Ga₂Hf₃ in P4/mbm by HSE06 => density of states within about 0.2 eV of the Fermi energy 0.808 states/eV per atom
PoSe₃ in Im-3m, +1.5% equibiaxial strain in (001) by PBEsol (remark: doubtful) => elastic strain energy 4.521 meV per atom
CaI₂(0001) (P-3m1) grown on Ba₂Bi₂O₅(10-1) (P2₁/c) by r²SCAN+rVV10 => work of separation per unit area 0.217 J m⁻², minimum interfacial distance 3.32 Å, interface dipole (ID) 0.0107 eV
Ga₆MgCa₂ in P-3m1 by r²SCAN => ε_1 at 633 nm -8.9, imaginary dielectric function ε_2(633 nm) 20
Suzuki phase CdNa₆Cl₈, cadmium interstitial, in the growth regime where the defect forms most readily by r²SCAN with HSE06 band edges (remark: further charges may be stable) => E_form at the VBM (q = +2) -5.33 eV, E_form at the VBM (q = +1) -1.91 eV, E_form at the VBM (q = 0) 1.75 eV
Mg2HfTiN4 in P2/m by HSE06 => heat of formation -1.46 eV/atom
Nb₂P₄O₁₅ in P2₁, substitutional carbon on the oxygen site, 2a position with (x, y, z) = (0.48, 0.77, 0.72) by r²SCAN with HSE06 band edges (remark: further charges may be stable) => unpaired-spin count for q = +2 0.00, unpaired-spin count for q = +1 1, unpaired-spin count for q = 0 0.00
Mo3Re on amorphous HfO2 by r²SCAN (remark: a learned potential made the glass; this method failed a lab check: effective work function on HfO₂) => metal gate effective work function 3.801 eV